First-principles data

Q: What does SevenNet-0 (machine-learned potential) give for the rubidium cadmium bismuth fluoride RbCdBiF6 (P312)?
A: The unit cell volume (Z = 1) is 196.6 Å³.

Task: estimate the r²SCAN+rVV10 result for the Zr-Mo compound ZrMo4 (I4/m).
Answer: cell volume V (10 atoms) 165.4 Å³

Task: estimate the DFT (r2SCAN) result for PbHgF4 (P4/mmm).
Answer: volume of the unit cell (6 atoms) 93.72 Å³ and volume per atom 15.62 Å³

Q: What does DFT (PBEsol) give for the cesium lithium scandium chloride Cs2LiScCl6 (R-3m)?
A: The cell volume (hexagonal axes) is 1600 Å³ and the number of atoms in the cell is 60.

Q: What does DFT-LDA give for Si7Ge (P-43m)?
A: The volume of the unit cell (8 atoms) is 161.3 Å³ and the volume per atom is 20.17 Å³.

Task: estimate the r²SCAN+U result for the mercury vanadium chloride HgV4Cl8 (C2/m).
Answer: volume of the conventional unit cell (Z = 2) 597.5 Å³

Task: estimate the DFT (PBEsol) result for the manganese copper tin sulfide Mn2CuSnS4 (I-42m).
Answer: volume of the unit cell 326.3 Å³ and number of formula units Z 2

Q: What does DFT (PBE) give for the scandium indium aluminum nitride Sc4InAl2N7 (Cm)?
A: The unit cell volume (28 atoms) is 305.5 Å³ and the volume per atom is 10.91 Å³.

Task: estimate the Buckingham (force field) result for TiO2 (titanium dioxide) (Pnma).
Answer: cell volume (12 atoms) 205.3 Å³

Task: estimate the DFT (PBEsol) result for BiSbSe3 (Pnma).
Answer: volume of the conventional unit cell 538.1 Å³ and number of formula units Z 4

Task: estimate the r²SCAN+rVV10 result for the calcium yttrium telluride CaY3Te4 (Pm-3m).
Answer: unit cell volume 235.0 Å³ and number of atoms in the cell 8

Task: estimate the r²SCAN0 result for Be2SiO4 (R-3).
Answer: unit cell volume (hexagonal axes, 126 atoms) 1090 Å³